Simulation summary

When monoclinic GdAt$_2$Cl [C2/m, #12] is calculated with r²SCAN+rVV10, the Neel temperature is 1.4 K, the mean field temperature is 5.0 K, the Curie Weiss temperature is -5.6 K, the magnon bandwidth is 0.34 meV and the fastest magnon speed is 0.16 km/s.